Simulation summary

GeZrCSn in P3m1 | PET-OMat-S (machine-learned potential) | volume of the unit cell 80.72 Å³ | number of formula units Z 1 | volume per atom 20.18 Å³